Simulation summary

Crystal  Functional  Result
Sr3P2O8 (0001) (R-3m)/BaPdS2 (110) (Cmcm) junction  r2SCAN+rVV10  ideal work of separation (W_sep) 0.57 J m-2; minimum distance across the interface d_min 2.67 Å; dipole potential step across the interface -1.16 eV
Bi (0001) (R-3m)/TaB (010) (Cmcm) junction  r2SCAN+rVV10  ideal work of separation (W_sep) 2.60 J m-2; minimum distance across the interface d_min 2.82 Å; contact potential difference V_CPD -0.38 eV